DFT-r2SCAN run on Ca2Ag5Zn2Al (space group P4/mbm) finished: field gradient Vzz (Ca) = -1.59 ×10²¹ V/m², field gradient's asymmetry (Ca) = 0.17, quadrupole coupling size (Ca) = 1.57 MHz, highest NQR line (Ca) = 0.336 MHz, field gradient Vzz (Zn) = -1.67 ×10²¹ V/m², field gradient's asymmetry (Zn) = 0.80
DFT-r2SCAN run on V2Ru3Ir (space group P2/m) finished: field gradient Vzz (V) = 1.45 ×10²¹ V/m², quadrupole coupling size (V) = 1.82 MHz, highest NQR line (V) = 0.390 MHz
DFT-r2SCAN run on CeThN2Te (space group I4mm) finished: field gradient Vzz (N) = -0.70 ×10²¹ V/m², field gradient's asymmetry (N) = 0.92, quadrupole coupling size (N) = 0.347 MHz, highest NQR line (N) = 0.340 MHz, field gradient Vzz (Te) = -0.86 ×10²¹ V/m², field gradient's asymmetry (Te) = 0.00
DFT-r2SCAN run on Ba2Pd4Ge3Sb (space group P-4m2) finished: field gradient Vzz (Ba) = -0.55 ×10²¹ V/m², field gradient's asymmetry (Ba) = 0.75, quadrupole coupling size (Ba) = 3.13 MHz, highest NQR line (Ba) = 1.70 MHz, field gradient Vzz (Sb) = -21.4 ×10²¹ V/m², field gradient's asymmetry (Sb) = 0.00
DFT-r2SCAN run on TlLuBeF6 (space group P21/m) finished: field gradient Vzz (Be) = -0.074 ×10²¹ V/m², field gradient's asymmetry (Be) = 0.76, quadrupole coupling size (Be) = 0.094 MHz, highest NQR line (Be) = 0.051 MHz
DFT-r2SCAN run on Au2SbP2 (space group C2/m) finished: field gradient Vzz (Sb) = 13.7 ×10²¹ V/m², field gradient's asymmetry (Sb) = 0.99, quadrupole coupling size (Sb) = 180 MHz, highest NQR line (Sb) = 47.7 MHz, field gradient Vzz (P) = -5.72 ×10²¹ V/m², field gradient's asymmetry (P) = 0.81
r²SCAN+rVV10 run on La3CSb (space group P63/mmc) finished: field gradient Vzz (La) = 10.3 ×10²¹ V/m², field gradient's asymmetry (La) = 0.42, quadrupole coupling size (La) = 51.2 MHz, highest NQR line (La) = 10.8 MHz, field gradient Vzz (C) = -0.11 ×10²¹ V/m², field gradient's asymmetry (C) = 0.00
DFT-r2SCAN run on Ni2PtGa (space group P4/mmm) finished: field gradient Vzz (Ni) = 1.06 ×10²¹ V/m², field gradient's asymmetry (Ni) = 0.24, quadrupole coupling size (Ni) = 4.14 MHz, highest NQR line (Ni) = 2.09 MHz, field gradient Vzz (Ga) = 1.87 ×10²¹ V/m², field gradient's asymmetry (Ga) = 0.00
DFT-r2SCAN run on La2Ni3ZnGa4 (space group P-4m2) finished: field gradient Vzz (La) = 6.32 ×10²¹ V/m², field gradient's asymmetry (La) = 0.03, quadrupole coupling size (La) = 31.5 MHz, highest NQR line (La) = 6.74 MHz, field gradient Vzz (Zn) = -0.76 ×10²¹ V/m², field gradient's asymmetry (Zn) = 0.00
DFT-r2SCAN run on Y2RhPt3Al4 (space group P-4m2) finished: field gradient Vzz (Y) = 3.50 ×10²¹ V/m², field gradient's asymmetry (Y) = 0.04, field gradient Vzz (Rh) = 3.55 ×10²¹ V/m², field gradient's asymmetry (Rh) = 0.00
DFT-r2SCAN run on Sc3TiZn4 (space group P4/mmm) finished: field gradient Vzz (Ti) = -0.92 ×10²¹ V/m², field gradient's asymmetry (Ti) = 0.98, quadrupole coupling size (Ti) = 5.52 MHz, highest NQR line (Ti) = 1.06 MHz
DFT-r2SCAN run on strontium fluorapatite (Sr5(PO4)3F) finished: field gradient Vzz (P) = 0.20 ×10²¹ V/m², field gradient's asymmetry (P) = 0.33, field gradient Vzz (F) = -0.58 ×10²¹ V/m², field gradient's asymmetry (F) = 0.00
r²SCAN+rVV10 run on SbTe3 (space group Pmmm) finished: field gradient Vzz (Sb) = -11.8 ×10²¹ V/m², field gradient's asymmetry (Sb) = 0.23, quadrupole coupling size (Sb) = 155 MHz, highest NQR line (Sb) = 46.1 MHz
r²SCAN+U run on Tl2PbNpCl8 (space group P2/m) finished: field gradient Vzz (Tl) = 13.4 ×10²¹ V/m², field gradient's asymmetry (Tl) = 0.01, field gradient Vzz (Pb) = -27.2 ×10²¹ V/m², field gradient's asymmetry (Pb) = 0.51
DFT-r2SCAN run on LaYMg2Ag4 (space group R-3m) finished: field gradient Vzz (La) = -3.51 ×10²¹ V/m², field gradient's asymmetry (La) = 0.00, quadrupole coupling size (La) = 17.5 MHz, highest NQR line (La) = 3.74 MHz, field gradient Vzz (Y) = -1.98 ×10²¹ V/m², field gradient's asymmetry (Y) = 0.00
r²SCAN+rVV10 run on K3TaPo2Se2 (space group Fmm2) finished: field gradient Vzz (Ta) = -7.06 ×10²¹ V/m², field gradient's asymmetry (Ta) = 0.34, quadrupole coupling size (Ta) = 541 MHz, highest NQR line (Ta) = 115 MHz, field gradient Vzz (Po) = -19.2 ×10²¹ V/m², field gradient's asymmetry (Po) = 0.91
DFT-r2SCAN run on Ca6Ag5Ge (space group Cmmm) finished: field gradient Vzz (Ge) = -3.12 ×10²¹ V/m², field gradient's asymmetry (Ge) = 0.31, quadrupole coupling size (Ge) = 14.8 MHz, highest NQR line (Ge) = 2.45 MHz
r²SCAN+rVV10 run on C11H13NO (space group P21) finished: field gradient Vzz (O) = -13.6 ×10²¹ V/m², field gradient's asymmetry (O) = 0.41, quadrupole coupling size (O) = 8.44 MHz, highest NQR line (O) = 2.45 MHz, field gradient Vzz (N) = -8.16 ×10²¹ V/m², field gradient's asymmetry (N) = 0.17
DFT-r2SCAN run on BaAgGa2Al (space group I-4m2) finished: field gradient Vzz (Ga) = -2.73 ×10²¹ V/m², field gradient's asymmetry (Ga) = 0.25, quadrupole coupling size (Ga) = 11.3 MHz, highest NQR line (Ga) = 5.69 MHz, field gradient Vzz (Al) = -1.16 ×10²¹ V/m², field gradient's asymmetry (Al) = 0.00
DFT-r2SCAN run on RaTcF6 (space group R-3m) finished: field gradient Vzz (Ra) = 25.6 ×10²¹ V/m², field gradient's asymmetry (Ra) = 0.00, field gradient Vzz (Tc) = -3.28 ×10²¹ V/m², field gradient's asymmetry (Tc) = 0.00, quadrupole coupling size (Tc) = 10.2 MHz, highest NQR line (Tc) = 1.71 MHz
DFT-r2SCAN run on SrMgZn2Ga (space group I4mm) finished: field gradient Vzz (Ga) = 4.08 ×10²¹ V/m², field gradient's asymmetry (Ga) = 0.00, quadrupole coupling size (Ga) = 16.9 MHz, highest NQR line (Ga) = 8.43 MHz
DFT-r2SCAN run on Li3Ni2H7 (space group I4/mmm) finished: field gradient Vzz (Ni) = -0.99 ×10²¹ V/m², field gradient's asymmetry (Ni) = 0.03, quadrupole coupling size (Ni) = 3.87 MHz, highest NQR line (Ni) = 1.93 MHz
r²SCAN+rVV10 run on ordered Mg0.2Cd0.8S (space group R3m) finished: field gradient Vzz (Mg) = 0.012 ×10²¹ V/m², field gradient's asymmetry (Mg) = 0.00, quadrupole coupling size (Mg) = 0.060 MHz, highest NQR line (Mg) = 0.018 MHz
DFT-r2SCAN run on LaPd2ZnGa (space group I-4m2) finished: field gradient Vzz (Ga) = -2.82 ×10²¹ V/m², field gradient's asymmetry (Ga) = 0.00, quadrupole coupling size (Ga) = 11.7 MHz, highest NQR line (Ga) = 5.83 MHz